Simulation summary

Task: estimate the HSE06 result for Na$_2$TiO$_3$ (sodium titanium oxide) in C2/m.
Answer: computed E$_{gap}$ 4.69 eV

Q: What does r²SCAN give for ordered Hf$_{0.75}$Zr$_{0.25}$O$_2$ in Amm2?
A: The computed E$_{gap}$ is 4.93 eV.

Task: estimate the r²SCAN result for half-Heusler AuMnSn.
Answer: computed E$_{gap}$ 0.00 eV

Q: What does HSE06 give for Li$_2$NO$_2$V in Cmc2$_1$?
A: The computed E$_{gap}$ is 3.46 eV.

Q: What does PBE give for NaCoCrF$_6$ (sodium cobalt chromium fluoride) in Pc?
A: The computed E$_{gap}$ is 0.62 eV.

Task: estimate the HSE06 result for ordered GeSe$_{0.5}$S$_{1.5}$ in C2.
Answer: computed E$_{gap}$ 3.28 eV

Task: estimate the HSE06 result for K$_3$TaTe$_4$ (potassium tantalum telluride) in I$\bar{4}$3m.
Answer: computed E$_{gap}$ 1.86 eV

Task: estimate the r²SCAN result for SrCuFeF$_7$ (strontium copper iron fluoride) in C2/c.
Answer: computed E$_{gap}$ 1.41 eV

Task: estimate the HSE06 result for BrFPb in Pnma.
Answer: computed E$_{gap}$ 4.27 eV

Task: estimate the HSE06 result for Au$_4$Ba$_3$F$_2$Se$_4$ in Fmmm.
Answer: computed E$_{gap}$ 1.75 eV

Q: What does PBEsol give for ordered Sc$_{0.5}$In$_{0.5}$N in R3m?
A: The computed E$_{gap}$ is 1.26 eV.

Task: estimate the DD-r2SCANH with spin-orbit coupling result for cubic perovskite AgF$_3$Zn.
Answer: computed E$_{gap}$ 6.04 eV